* rubidium erbium scandium selenide Rb3ErSc2Se6 [No. 12]: r2SCAN+rVV10 shifted to the HSE06 gap (remark: 4f levels left out) calculated absorption onset relative to the band gap 0.76 eV, direct absorption edge (α = 10 μm⁻¹) 3.29 eV, optical absorption coefficient for vertical transitions at a wavelength of 589 nm 0.00 per μm, theoretical maximum power conversion efficiency of a 0.5 μm thick solar cell from direct absorption 2.2 %
* CeThN2Te [No. 107]: r2SCAN shifted to the HSE06 gap calculated absorption onset relative to the band gap 0.10 eV, direct absorption edge (α = 10 μm⁻¹) 1.95 eV, optical absorption coefficient for vertical transitions at a wavelength of 589 nm 16 per μm, theoretical maximum power conversion efficiency of a 0.5 μm thick solar cell from direct absorption 27.1 %
* AgIrS2 [P2/c]: r2SCAN shifted to the HSE06 gap calculated absorption onset relative to the band gap 0.21 eV, direct absorption edge (α = 10 μm⁻¹) 2.15 eV, optical absorption coefficient for vertical transitions at a wavelength of 589 nm 8.5 per μm, theoretical maximum power conversion efficiency of a 0.5 μm thick solar cell from direct absorption 22.7 %
* nickel palladium neptunium oxide NiPdNpO6 [No. 163]: r2SCAN+U shifted to the HSE06 gap calculated absorption onset relative to the band gap 0.00 eV, direct absorption edge (α = 10 μm⁻¹) 3.10 eV, optical absorption coefficient for vertical transitions at a wavelength of 589 nm 0.00 per μm, theoretical maximum power conversion efficiency of a 0.5 μm thick solar cell from direct absorption 11.9 %
* rubidium cadmium arsenide Rb2Cd5As4 [No. 63]: r2SCAN+rVV10 shifted to the HSE06 gap calculated absorption onset relative to the band gap 0.11 eV, direct absorption edge (α = 10 μm⁻¹) 1.59 eV, optical absorption coefficient for vertical transitions at a wavelength of 589 nm 30 per μm, theoretical maximum power conversion efficiency of a 0.5 μm thick solar cell from direct absorption 9.3 %
* lanthanum magnesium antimonide LaMg3Sb3 [No. 148]: r2SCAN+rVV10 shifted to the HSE06 gap calculated absorption onset relative to the band gap 0.64 eV, direct absorption edge (α = 10 μm⁻¹) 2.00 eV, optical absorption coefficient for vertical transitions at a wavelength of 589 nm 18 per μm, theoretical maximum power conversion efficiency of a 0.5 μm thick solar cell from direct absorption 15.4 %
* magnesium gallium titanium oxide MgGaTiO4 [No. 91]: r2SCAN+U shifted to the HSE06 gap calculated absorption onset relative to the band gap 0.21 eV, direct absorption edge (α = 10 μm⁻¹) 4.06 eV, optical absorption coefficient for vertical transitions at a wavelength of 589 nm 0.00 per μm, theoretical maximum power conversion efficiency of a 0.5 μm thick solar cell from direct absorption 7.5 %
* Fr2Cd2S3 [C2/m]: r2SCAN+rVV10 shifted to the HSE06 gap calculated absorption onset relative to the band gap 0.17 eV, direct absorption edge (α = 10 μm⁻¹) 3.53 eV, optical absorption coefficient for vertical transitions at a wavelength of 589 nm 0.00 per μm, theoretical maximum power conversion efficiency of a 0.5 μm thick solar cell from direct absorption 13.7 %
* Nb2RuPtSn2 [I-42d]: r2SCAN shifted to the HSE06 gap calculated absorption onset relative to the band gap 0.46 eV, direct absorption edge (α = 10 μm⁻¹) 1.90 eV, optical absorption coefficient for vertical transitions at a wavelength of 589 nm 29 per μm, theoretical maximum power conversion efficiency of a 0.5 μm thick solar cell from direct absorption 20.4 %
* MgPd2F8 [C2/m]: r2SCAN shifted to the HSE06 gap calculated absorption onset relative to the band gap 0.08 eV, direct absorption edge (α = 10 μm⁻¹) 3.28 eV, optical absorption coefficient for vertical transitions at a wavelength of 589 nm 0.00 per μm, theoretical maximum power conversion efficiency of a 0.5 μm thick solar cell from direct absorption 2.7 %
* GeIrTe [No. 14]: r2SCAN shifted to the HSE06 gap calculated absorption onset relative to the band gap 0.34 eV, direct absorption edge (α = 10 μm⁻¹) 1.79 eV, optical absorption coefficient for vertical transitions at a wavelength of 589 nm 28 per μm, theoretical maximum power conversion efficiency of a 0.5 μm thick solar cell from direct absorption 22.2 %
* C28H34N4O2 [No. 2]: r2SCAN+rVV10 shifted to the HSE06 gap calculated absorption onset relative to the band gap 0.11 eV, direct absorption edge (α = 10 μm⁻¹) 2.69 eV, optical absorption coefficient for vertical transitions at a wavelength of 589 nm 0.00 per μm, theoretical maximum power conversion efficiency of a 0.5 μm thick solar cell from direct absorption 5.3 %